formula; symmetry; theory; magnetic moment per formula unit [μB]
BiAlF₆; P4₁22; PBE0; 0.00
BiTcO5; P-1; r2SCAN+rVV10; 0.00